DFT results

Calculations on monoclinic Ba1 Co3 O6 (C2/m, monoclinic) (600 K) with r²SCAN+U yield a lattice thermal conductivity of 13 W m⁻¹ K⁻¹, a κ_L (isotopically pure) of 13 W m⁻¹ K⁻¹, a lattice thermal conductivity at a grain size of 100 nm of 11 W m⁻¹ K⁻¹, a lattice thermal diffusivity of 4.3 mm²/s, a volumetric heat capacity at constant volume of 2.96 MJ/(m³ K) and a heat-capacity-weighted mean anharmonic linewidth relative to frequency (%) of 1.4. With r²SCAN+rVV10, we obtain for Sr3SeS2 (P-3m1) (at 600 K) an intragrain lattice thermal conductivity along a for a grain size of 100 nm of 2.9 W m⁻¹ K⁻¹, a lattice thermal conductivity along the b axis within a single 100 nm grain of 2.9 W m⁻¹ K⁻¹ and a grain-interior phonon thermal conductivity parallel to c at 100 nm grain size of 2.6 W m⁻¹ K⁻¹. With r²SCAN + spin-orbit coupling, we obtain for Sr2ZnP2 (Cmc21) a spin splitting ΔE_VB of 0.00 meV and a CB spin splitting of 0.00 meV. Calculations on Zr8CuAg3 (P4/mmm) with r2SCAN yield an average net Bader charge per Cu atom of -1.28 e and an average net Bader charge per Ag atom of -1.18 e.